First-principles data

Rb₃AuGe₄ (space group Pmmn, #59), Al(Ge), lattice site 4e (0.25, 0.64, 0.17), growth environment where the defect forms most readily | r²SCAN with HSE06 band edges | formation energy at the VBM for charge state -1: 1.72 eV
TaRuCoGa (space group F4̄3m, #216), +2% (111) biaxial strain | LDA (VWN) | mean density of states in a window of roughly ±0.2 eV centred on EF: 0.699 states/eV per atom | mean Fermi speed: 2.465 10⁵ m/s | electron spin polarization in an energy window around EF: 26.67 % | largest atomic spin magnetic moment: 0.628 Bohr magnetons
Ag₂ZrF₈ (space group P3̄m1, #164) | DFT-r2SCAN | mean Ag Bader volume: 17.8 Å^3 | mean Zr Bader volume: 9.9 Å^3 | mean F Bader volume: 15.0 Å^3
MgZn₄Se₄Te (space group Imm2, #44) | DFT-PBEsol | lowest ω_opt(Γ) (< 0 if imaginary): 42.07 cm⁻¹